Simulation summary

hexagonal hafnium diboride | SevenNet-l3i5 (machine-learned potential) | unit-cell volume: 29.90 Å³ | number of formula units Z: 1
rutile-type tungsten dioxide | HISS | unit-cell volume: 64.56 Å³ | number of atoms in the cell: 6